DFT results

FeSi4As4 (space group P1), Sn on As's site, site 1a at 0.33 0.23 0.77; r2SCAN with HSE06 band edges; ZPL (h⁺ capture at q = -1): 0.95 eV; reorganisation energy λ for hole capture by a centre of charge -1: 0.12 eV; mean phonon energy of the q → q + 1 hole-capture transition with q = -1: 34 meV; S (Huang–Rhys, lower bound) for h⁺ capture at q = -1: 3.6; E_em (radiative h⁺ capture, initial charge -1): 0.83 eV
HgZn2Te3 (space group Cc), interstitial Te; r2SCAN+rVV10 with HSE06 band edges; zero-phonon line (ZPL) for electron capture at q = +1: 1.16 eV; Franck-Condon shift d_FC for capture of an electron by a center of charge +1: 0.24 eV; average phonon energy ⟨ħω⟩ for electron trapping at a defect of charge +1: 13 meV; S (Huang–Rhys, lower bound) for e⁻ capture at q = +1: 18.4; classical ΔE_b for nonradiative electron capture at charge +1: 0.88 eV; emission peak energy for radiative electron capture in charge state +1: 0.92 eV
orthorhombic Cd4Te3S (space group Pmn21), F replacing S (F_S); r2SCAN+rVV10 with HSE06 band edges; ZPL (h⁺ capture at q = -1): 1.01 eV; reorganisation energy λ for hole capture by a centre of charge -1: 0.42 eV; mean phonon energy of the q → q + 1 hole-capture transition with q = -1: 15 meV; S (Huang–Rhys, lower bound) for h⁺ capture at q = -1: 27.3; crossing-point barrier for nonradiative multiphonon hole capture by the center in charge state -1: 0.21 eV; E_em (radiative h⁺ capture, initial charge -1): 0.59 eV
CaH2P2O7 (space group C2/c), interstitial O; r2SCAN with HSE06 band edges; zero-phonon line (ZPL) for electron capture at q = -1: 4.62 eV; Franck-Condon shift d_FC for capture of an electron by a center of charge -1: 2.88 eV; average phonon energy ⟨ħω⟩ for electron trapping at a defect of charge -1: 74 meV; emission peak energy for radiative electron capture in charge state -1: 1.74 eV; photoluminescence linewidth at 300 K for recombination of a conduction-band electron with the defect in charge state -1: 1.15 eV
carlfriesite (CaTe3O8), N replacing O (N_O), 8f site, fractional coordinates 0.1, 0.09, 0.41; r2SCAN with HSE06 band edges; zero-phonon line (ZPL) for electron capture at q = 0: 2.39 eV; Franck-Condon shift d_FC for capture of an electron by a center of charge 0: 1.27 eV; average phonon energy ⟨ħω⟩ for electron trapping at a defect of charge 0: 48 meV; S (Huang–Rhys, lower bound) for e⁻ capture at q = 0: 26.2; classical ΔE_b for nonradiative electron capture at charge 0: 0.25 eV; emission peak energy for radiative electron capture in charge state 0: 1.12 eV
2H-tungsten disulphide (space group P63/mmc), S on the W site (S_W); DD-RSH-CAM; ZPL (h⁺ capture at q = -1): 0.95 eV; reorganisation energy λ for hole capture by a centre of charge -1: 0.04 eV; E_em (radiative h⁺ capture, initial charge -1): 0.91 eV; FWHM at 300 K of the luminescence from hole capture by a centre of charge -1: 0.10 eV
tetragonal La5Li5Si4N12 (space group P-4b2), Cr replacing Li (Cr_Li), 2c lattice site at (0, 0.5, 0) in reduced coordinates; r2SCAN with HSE06 band edges; zero-phonon line (ZPL) for electron capture at q = +2: 1.77 eV; Franck-Condon shift d_FC for capture of an electron by a center of charge +2: 0.72 eV; average phonon energy ⟨ħω⟩ for electron trapping at a defect of charge +2: 68 meV; S (Huang–Rhys, lower bound) for e⁻ capture at q = +2: 10.6; classical ΔE_b for nonradiative electron capture at charge +2: 0.39 eV; emission peak energy for radiative electron capture in charge state +2: 1.05 eV
monoclinic SnMg4Se6 (space group Cc), vanadium replacing Sn; r2SCAN+rVV10 with HSE06 band edges; zero-phonon line (ZPL) for electron capture at q = +1: 1.45 eV; Franck-Condon shift d_FC for capture of an electron by a center of charge +1: 0.40 eV; average phonon energy ⟨ħω⟩ for electron trapping at a defect of charge +1: 27 meV; S (Huang–Rhys, lower bound) for e⁻ capture at q = +1: 14.5; classical ΔE_b for nonradiative electron capture at charge +1: 0.70 eV; emission peak energy for radiative electron capture in charge state +1: 1.05 eV
brannerite-type magnesium metavanadate (space group C2/m), Mo replacing vanadium (Mo_V); r2SCAN with HSE06 band edges; ZPL (h⁺ capture at q = 0): 3.28 eV; reorganisation energy λ for hole capture by a centre of charge 0: 0.50 eV; mean phonon energy of the q → q + 1 hole-capture transition with q = 0: 73 meV; S (Huang–Rhys, lower bound) for h⁺ capture at q = 0: 6.8; crossing-point barrier for nonradiative multiphonon hole capture by the center in charge state 0: 3.90 eV; E_em (radiative h⁺ capture, initial charge 0): 2.78 eV
3R-RhCuO2, vacancy on the O sublattice (V_O); r2SCAN with HSE06 band edges (remark: further charges may be stable); ZPL (h⁺ capture at q = -1): 1.89 eV; reorganisation energy λ for hole capture by a centre of charge -1: 0.14 eV; mean phonon energy of the q → q + 1 hole-capture transition with q = -1: 45 meV; S (Huang–Rhys, lower bound) for h⁺ capture at q = -1: 3.2; crossing-point barrier for nonradiative multiphonon hole capture by the center in charge state -1: 5.45 eV; E_em (radiative h⁺ capture, initial charge -1): 1.75 eV
SrMoN3 (space group P1), Sr vacancy, site 1a at 0.06 0.54 0.47; r2SCAN with HSE06 band edges (remark: further charges may be stable); ZPL (h⁺ capture at q = -2): 1.03 eV
4H-silicon carbide, Sn replacing C (Sn_C), 2b site (1/3, 2/3, 0.44); HSE06; zero-phonon line (ZPL) for electron capture at q = +1: 2.22 eV; Franck-Condon shift d_FC for capture of an electron by a center of charge +1: 0.39 eV; average phonon energy ⟨ħω⟩ for electron trapping at a defect of charge +1: 83 meV; S (Huang–Rhys, lower bound) for e⁻ capture at q = +1: 4.7; classical ΔE_b for nonradiative electron capture at charge +1: 2.18 eV; emission peak energy for radiative electron capture in charge state +1: 1.84 eV
Ba2TeSe2 (space group I4/mmm), F on Se's site; r2SCAN+rVV10 with HSE06 band edges; zero-phonon line (ZPL) for electron capture at q = 0: 1.02 eV; Franck-Condon shift d_FC for capture of an electron by a center of charge 0: 0.64 eV; average phonon energy ⟨ħω⟩ for electron trapping at a defect of charge 0: 17 meV; S (Huang–Rhys, lower bound) for e⁻ capture at q = 0: 37.8; classical ΔE_b for nonradiative electron capture at charge 0: 0.06 eV
orthorhombic AlLiK2P2 (space group Ibam), vacancy on the P sublattice (V_P); r2SCAN with HSE06 band edges; ZPL (h⁺ capture at q = 0): 1.85 eV; reorganisation energy λ for hole capture by a centre of charge 0: 0.29 eV; mean phonon energy of the q → q + 1 hole-capture transition with q = 0: 30 meV; S (Huang–Rhys, lower bound) for h⁺ capture at q = 0: 9.6; crossing-point barrier for nonradiative multiphonon hole capture by the center in charge state 0: 2.13 eV; E_em (radiative h⁺ capture, initial charge 0): 1.56 eV
tetragonal Cu2La2O2TeS (space group P4mm), Mn replacing Cu (Mn_Cu); r2SCAN with HSE06 band edges; ZPL (h⁺ capture at q = 0): 1.59 eV; reorganisation energy λ for hole capture by a centre of charge 0: 0.31 eV; mean phonon energy of the q → q + 1 hole-capture transition with q = 0: 27 meV; E_em (radiative h⁺ capture, initial charge 0): 1.28 eV
rhombohedral Hf7Ca2O16 (space group R-3), vacancy on the Hf sublattice (V_Hf), 18f site, fractional coordinates 0.0, 0.37, 0.89; r2SCAN with HSE06 band edges; zero-phonon line (ZPL) for electron capture at q = -3: 3.63 eV; Franck-Condon shift d_FC for capture of an electron by a center of charge -3: 1.40 eV; average phonon energy ⟨ħω⟩ for electron trapping at a defect of charge -3: 51 meV; S (Huang–Rhys, lower bound) for e⁻ capture at q = -3: 27.5; classical ΔE_b for nonradiative electron capture at charge -3: 0.89 eV; emission peak energy for radiative electron capture in charge state -3: 2.23 eV
LiTlHPO3 (space group C2), Li vacancy; r2SCAN+rVV10 with HSE06 band edges (remark: further charges may be stable); zero-phonon line (ZPL) for electron capture at q = 0: 3.71 eV; Franck-Condon shift d_FC for capture of an electron by a center of charge 0: 1.37 eV; average phonon energy ⟨ħω⟩ for electron trapping at a defect of charge 0: 53 meV; classical ΔE_b for nonradiative electron capture at charge 0: 0.99 eV; emission peak energy for radiative electron capture in charge state 0: 2.33 eV; photoluminescence linewidth at 300 K for recombination of a conduction-band electron with the defect in charge state 0: 0.72 eV
rhombohedral Bi3Mg3La (space group R-3), Ni replacing Mg (Ni_Mg); r2SCAN+rVV10 with HSE06 band edges; zero-phonon line (ZPL) for electron capture at q = 0: 0.70 eV; Franck-Condon shift d_FC for capture of an electron by a center of charge 0: 0.18 eV; average phonon energy ⟨ħω⟩ for electron trapping at a defect of charge 0: 15 meV; S (Huang–Rhys, lower bound) for e⁻ capture at q = 0: 11.7; classical ΔE_b for nonradiative electron capture at charge 0: 0.38 eV; emission peak energy for radiative electron capture in charge state 0: 0.52 eV
antifluorite Mg2Ge (space group Fm-3m), Co on Mg's site; r2SCAN with HSE06 band edges; zero-phonon line (ZPL) for electron capture at q = 0: 0.29 eV; Franck-Condon shift d_FC for capture of an electron by a center of charge 0: 0.14 eV; average phonon energy ⟨ħω⟩ for electron trapping at a defect of charge 0: 24 meV; S (Huang–Rhys, lower bound) for e⁻ capture at q = 0: 5.8; classical ΔE_b for nonradiative electron capture at charge 0: 0.04 eV
orthorhombic YScO3 (yttrium scandate) (space group Ibca), Zr replacing Y (Zr_Y), crystallographic site 8e, x/a = 0, y/b = 0.25, z/c = 0.04; HSE06; ZPL (h⁺ capture at q = 0): 5.06 eV; reorganisation energy λ for hole capture by a centre of charge 0: 1.32 eV; mean phonon energy of the q → q + 1 hole-capture transition with q = 0: 57 meV; S (Huang–Rhys, lower bound) for h⁺ capture at q = 0: 23.4; crossing-point barrier for nonradiative multiphonon hole capture by the center in charge state 0: 2.64 eV; E_em (radiative h⁺ capture, initial charge 0): 3.74 eV
tetragonal Sn2HgMgP4 (space group I-4), vanadium replacing Sn, 2d site at (0, 0.5, 0.75); r2SCAN+rVV10 with HSE06 band edges; ZPL (h⁺ capture at q = -1): 0.75 eV; reorganisation energy λ for hole capture by a centre of charge -1: 0.11 eV; E_em (radiative h⁺ capture, initial charge -1): 0.64 eV; FWHM at 300 K of the luminescence from hole capture by a centre of charge -1: 0.18 eV
hexagonal GaS (gallium(II) sulfide) (space group P-6m2), N replacing S (N_S), crystallographic position 2i, (x, y, z) = (2/3, 1/3, 0.15); r2SCAN+rVV10 with HSE06 band edges; zero-phonon line (ZPL) for electron capture at q = 0: 1.82 eV; Franck-Condon shift d_FC for capture of an electron by a center of charge 0: 0.24 eV; average phonon energy ⟨ħω⟩ for electron trapping at a defect of charge 0: 33 meV; S (Huang–Rhys, lower bound) for e⁻ capture at q = 0: 7.3; classical ΔE_b for nonradiative electron capture at charge 0: 2.60 eV; emission peak energy for radiative electron capture in charge state 0: 1.58 eV
Ba2SeS (space group R-3m), Se vacancy; r2SCAN+rVV10 with HSE06 band edges (remark: further charges may be stable); ZPL (h⁺ capture at q = +1): 1.65 eV; reorganisation energy λ for hole capture by a centre of charge +1: 0.61 eV; mean phonon energy of the q → q + 1 hole-capture transition with q = +1: 17 meV; S (Huang–Rhys, lower bound) for h⁺ capture at q = +1: 36.5; crossing-point barrier for nonradiative multiphonon hole capture by the center in charge state +1: 0.44 eV; E_em (radiative h⁺ capture, initial charge +1): 1.04 eV
cubic Al3SmPb2O8 (space group Pn-3m), vacancy on the O sublattice (V_O), crystallographic site 8e, x/a = 0.14, y/b = 0.14, z/c = 0.14; r2SCAN with HSE06 band edges (remark: The perfect crystal gains by a distortion that a defect or a carrier set off in another calculation, so it is probably unstable at 0 K, and these numbers are for the undistorted form); zero-phonon line (ZPL) for electron capture at q = +2: 2.14 eV; Franck-Condon shift d_FC for capture of an electron by a center of charge +2: 1.14 eV; average phonon energy ⟨ħω⟩ for electron trapping at a defect of charge +2: 25 meV; S (Huang–Rhys, lower bound) for e⁻ capture at q = +2: 44.8; classical ΔE_b for nonradiative electron capture at charge +2: 0.22 eV; emission peak energy for radiative electron capture in charge state +2: 1.01 eV